Calculated properties

formula; symmetry; method; result
TaRh; P4/nmm; DFT-PBEsol; unit-cell volume (Z = 2) 63.04 Å³
monoclinic Ga₃AlN₂Sb₂; No. 8; DFT-PBEsol; "unit cell volume (16 atoms) 312.3 Å³; volume per atom 19.52 Å³"